Calculated properties

compound & symmetry & method & wavenumber of the most intense infrared band [cm^-1] & infrared intensity I_IR of the strongest IR-active phonon [km/mol] & combined IR intensity of all vibrational modes [km/mol] & highest longitudinal-optic (LO) polar mode frequency [cm^-1] \\
\hline
monoclinic C18H12N6O4Zn & C2, no. 5 & r²SCAN+rVV10 and r²SCAN & 1365 & 1623 & 7669 & 3232 \\
tetragonal MgIn2SnAs4 & I-42m, no. 121 & r²SCAN+rVV10 and r²SCAN & 212 & 548 & 1778 & 304 \\
orthorhombic SrGeOSe2 & P2_12_12_1, no. 19 & r2SCAN & 713 & 467 & 2094 & 801 \\
triclinic SrWON2 & P1, no. 1 & r2SCAN & 743 & 1868 & 12018 & 1054 \\
CsVOF4 & Pnma & r2SCAN & 625 & 678 & 2137 & 1086 \\
wolframite-type magnesium tungsten oxide & - & r2SCAN & 569 & 1258 & 5595 & 924 \\
rhombohedral Cu2MgSn3S8 & R-3m, no. 166 & r2SCAN & 227 & 1532 & 4500 & 364 \\
tetragonal ScZrMoO6 & P4_2nm, no. 102 & r²SCAN+U and HSE06 & 462 & 3460 & 15908 & 808 \\